Calculated properties

crystal, symmetry, case, theory, remark, result
InIrLa4, "F-43m, No. 216", -, DFT (r2SCAN), "metallic, and in good metals electrons carry most of the heat", ratio of bulk modulus to shear modulus 2.99; compressional wave velocity 3.13 km/s; shear wave velocity 1.51 km/s; Debye velocity 1.69 km/s; Debye temperature TD 161 K; minimum lattice thermal conductivity 0.35 W/(m K)
Ir2Nb5Ti, "P-4m2, No. 115", -, DFT (r2SCAN), -, minimum titanium–niobium bond distance d_min 2.55 Å; distance between nearest niobium atoms 2.56 Å; minimum niobium–iridium bond distance d_min 2.84 Å
PaPbBr6, "R-3, No. 148", -, r²SCAN+rVV10, -, calculated lowest direct bandgap 1.09 eV; calculated band gap with SOC 0.75 eV
vertical gallium telluride/bismuth triiodide heterostructure of monolayers, -, -, r²SCAN+rVV10, -, interlayer adhesion energy 10.00 meV/Å²; interlayer distance d 3.84 Å; interface dipole (ID) -0.002 eV
ordered SnTa0.5Nb0.5P3O12, "R3, No. 146", -, r²SCANh, -, calculated lowest direct bandgap 4.79 eV; calculated band gap with SOC 4.74 eV; crystallographic density Dx 3.76 g cm⁻³; energy relative to competing phases -1 meV/atom
tetragonal WBaO4, -, "neutral O interstitial (O_i), relative to the pure elements, supercell of 24 atoms", DFT (LDA), doubtful: it includes the strain energy of another functional's geometry, ΔEf 0.28 eV
ordered AgZnAl0.5Ga0.5S3, "P1, No. 1", -, DFT (r2SCAN), -, K0 72 GPa
NaZnFe2P3O12, "P212121, No. 19", -, r²SCAN+U, -, mean net atomic charge of Na from Bader analysis 0.91 e; mean net atomic charge of Zn from Bader analysis 1.43 e; mean net atomic charge of Fe from Bader analysis 2.01 e; mean net atomic charge of P from Bader analysis 3.89 e; mean net atomic charge of O from Bader analysis -1.50 e
AuCu4Sr2Sb3, "P-4m2, No. 115", -, DFT (r2SCAN), -, bare intraband plasma frequency ħω_p 3.84 eV; smallest principal Drude plasma energy ħω_p 2.14 eV; lowest bulk plasmon energy 12.87 eV; solar absorptivity of the opaque material 50 %; visible light transmittance of a 10 nm film 36 %; width of the hyperbolic frequency range 0.12 eV
IrW2V5, "I4/mmm, No. 139", -, DFT (r2SCAN), -, bare intraband plasma frequency ħω_p 5.10 eV; lowest bulk plasmon energy 14.84 eV; negative of the ratio of the real to the imaginary part of the permittivity at 633 nm 0.14; solar absorptivity of the opaque material 35 %; visible light transmittance of a 10 nm film 16 %; width of the hyperbolic frequency range 0.00 eV
spinel Ni2GeO4, -, "temperature: 300, grain: 1", Boltzmann equation in r²SCAN+U, without scattering by spins, "directionally averaged κL at 300 K (BTE, r2SCAN+U) 37.10 W/(m K); κ_lat along the lowest-conductivity axis (T = 300 K, BTE, r²SCAN+U) 37.10 W/(m K); ratio of maximum to minimum directional lattice thermal conductivity at 300 K from the Boltzmann transport equation with r2SCAN+U 1.00; average lattice thermal conductivity at 300 K for a grain size of 1 nm (BTE, r2SCAN+U) 1.65 W/(m K)"
ordered TlHg0.5Zn0.5Cl3, "C2/m, No. 12", -, r²SCAN+rVV10, -, energy above the hull (EAH) 39 meV/atom; cohesive energy (E_coh) 2.65 eV/atom; crystallographic density Dx 5.71 g cm⁻³; spin-orbit-corrected formation energy per atom -1.112 eV/atom
Tc2O3Cl4, C2/m, -, r²SCAN+rVV10, -, main component Vzz of the EFG tensor at Tc -12.1 ×10²¹ V/m²; (Vxx − Vyy)/Vzz at the Tc site 0.51; absolute value of the nuclear quadrupole coupling constant of technetium 37.8 MHz; highest pure quadrupole resonance frequency of technetium 6.17 MHz
InZnPtBa, "R3m, No. 160", -, DFT (r2SCAN), -, second-order elastic constant C11 105 GPa; second-order elastic constant C12 57.7 GPa; second-order elastic constant C13 32.1 GPa; second-order elastic constant C33 71.1 GPa; second-order elastic constant C44 11.8 GPa; second-order elastic constant C14 -3.9 GPa
Mo3Te2S2, "C2/m, No. 12", -, MACE-MPA-0 (machine-learned potential), without LO-TO splitting, ω_max(Γ) 325 cm-1
L12 Pd3Sn, Pm-3m, +1% biaxial strain in the (110) plane, DFT (r2SCAN), -, crystallographic density Dx 11.23 g cm⁻³; average nearest-neighbor distance 2.804 Å; minimum first-shell distance around Pd 2.804 Å; d_max from Pd to its first coordination shell 2.857 Å; relative change in the (110) interplanar spacing -0.875 %